Simulation summary

Within r2SCAN+rVV10 and r2SCAN, o-SiP₂ (space group Pbam, no. 55) is found to have an average longitudinal optical (LO) phonon energy of 54 meV.